First-principles data

r2SCAN gives the 57Fe Mössbauer resonance in Al4 Fe1 Ir3 (space group #139) an iron isomer shift referenced to α-Fe foil of 0.43 mm/s, a nuclear quadrupole splitting of Fe of 0.10 mm/s, a V_zz(Fe) of 0.62 ×10²¹ V/m² and a Fe quadrupolar asymmetry parameter η_Q of 0.00.